Simulation summary

## Fe6SiGe (P4/mmm)
MS2 results
remark: doubtful: the cells may be in different spin or electronic states, so their differences needn't come from the stated change
cell volume (8 atoms): 86.72 Å³

## Nb2Co3Al3 (P4mm)
r2SCAN results
cell volume (8 atoms): 109.0 Å³
volume per atom: 13.63 Å³

## palladium (I4/mmm)
GFN1-xTB (tight binding) results
cell volume (2 atoms): 31.62 Å³
volume per atom: 15.81 Å³

## hexagonal diamond Sn (P63/mmc)
PET-OMAD-S (machine-learned potential) results
cell volume (4 atoms): 139.1 Å³

## lithium metaarsenite (Pca21)
r2SCAN results
cell volume (16 atoms): 219.0 Å³

## TbCr2Si2 (I4/mmm)
r2SCAN results
cell volume (10 atoms): 170.0 Å³

## SrMg6Y (P4/mmm)
r²SCAN+SOC results
cell volume (8 atoms): 221.3 Å³

## CrAg8 (I4/mmm)
r2SCAN results
cell volume (Z = 2): 310.0 Å³

## AuAgS4 (P2/c)
r2SCAN results
cell volume: 250.3 Å³
number of formula units Z: 2

## zinc-blende HgSe (F-43m)
PBEsol results
cell volume (8 atoms): 230.6 Å³
volume per atom: 28.83 Å³

## MoIrPt2 (C2/m)
r2SCAN results
cell volume (Z = 12): 717.6 Å³

## SrMgRh2Ga2 (P-3m1)
r2SCAN results
cell volume (Z = 1): 118.1 Å³

## Ni6FeCo5 (Immm)
MACE-MPA-0 (machine-learned potential) results
cell volume: 269.0 Å³
number of atoms in the cell: 24
volume per atom: 11.21 Å³

## Ca2RhCuGa (Imm2)
r2SCAN results
cell volume: 205.2 Å³
number of formula units Z: 2

## TaNbC2 (R-3m)
PBEsol results
cell volume (hexagonal axes, 12 atoms): 131.8 Å³

## Mg2ZnTe3 (Immm)
r²SCAN+rVV10 results
cell volume: 301.5 Å³
number of formula units Z: 2

## TaWMo4 (C2/m)
vdW-DF2 results
cell volume (Z = 2): 206.4 Å³

## ZrAuIn (F-43m)
r2SCAN results
cell volume: 275.5 Å³
number of formula units Z: 4

## C15 LaRu2 (Fd-3m)
MACE-MPA-0 (a learned potential that was trained on PBE), at its own relaxed structure and not DFT's results
cell volume (24 atoms): 457.4 Å³

## AlIn2N2P (P3m1)
PBEsol results
cell volume: 98.72 Å³
number of formula units Z: 1

## EuNi2PH (Cmcm)
r2SCAN results
cell volume (20 atoms): 254.4 Å³

## Sr8Ca7AuO16 (C2/m)
r²SCAN0 results
cell volume (64 atoms): 989.4 Å³

## Ta3Nb3Ga4 (Amm2)
PBEsol results
cell volume (20 atoms): 327.2 Å³

## NiAu2Sn4 (C2/m)
SevenNet-0 (machine-learned potential) results
cell volume (14 atoms): 316.5 Å³
volume per atom: 22.61 Å³